GeBrCl (space group P4mm, #99); rev-vdW-DF2; conventional cell volume (Z = 1) 89.97 Å³
Ba<sub>5</sub>Zr<sub>5</sub>Ge<sub>2</sub>S<sub>19</sub> (space group C2/m, #12); r2SCAN+rVV10; conventional cell volume 3022 Å³; number of formula units Z 4
Li<sub>4</sub>Cr<sub>3</sub>VO<sub>8</sub> (space group P2/m, #10); r2SCAN+U; conventional cell volume (Z = 1) 140.8 Å³
Li<sub>2</sub>GaO<sub>2</sub>F (space group P-3m1, #164); PET-OMAD-S (machine-learned potential); conventional cell volume (Z = 1) 51.90 Å³